We ran r2SCAN+D3(BJ) on Bi$_2$SbGaS$_6$ (space group R3m) and found that its lattice constant a is 3.856 Å, its cell length c is 55.20 Å, its ρ is 5.618 g cm⁻³, its nearest-neighbor distance averaged over all atoms is 2.661 Å, its shortest bond length from Ga to its first coordination sphere is 2.443 Å and its longest center-to-vertex distance in the Ga coordination polyhedron is 2.739 Å.